## Cu(IO3)2 (P21)
r²SCAN+rVV10 results
unit cell volume: 252.7 Å³
number of atoms in the cell: 18

## orthorhombic VZr₂SrN₅ (#62)
r²SCAN+rVV10 results
volume of the unit cell (36 atoms): 439.9 Å³

## B2 rhodium aluminide
WC results
unit-cell volume (2 atoms): 26.61 Å³
volume per atom: 13.31 Å³

## tetragonal NiCaPN (#129)
HSE results
cell volume V (8 atoms): 107.3 Å³

## monoclinic GeBrI (#12)
r²SCAN+rVV10 results
volume of the unit cell (Z = 4): 391.7 Å³
volume per atom: 32.64 Å³

## rhombohedral MnGa₄CuSe₈ (#160)
SevenNet-0 (machine-learned potential) results
unit cell volume (hexagonal axes, 42 atoms): 923.4 Å³

## rhombohedral Mo₃Li₅O₈ (#160)
r²SCAN results
cell volume (hexagonal axes): 429.6 Å³
number of formula units Z: 3

## tetragonal Zn₂BaP₂ (#139)
GGA-PBEsol results
cell volume: 205.5 Å³
number of atoms in the cell: 10
volume per atom: 20.55 Å³